Simulation summary

Ta₅Mo₃ (space group P2/m, monoclinic) | r²SCAN | ε2 at 3 eV excluding the intraband (Drude) term: 20 | ε2 at 5 eV excluding the intraband (Drude) term: 18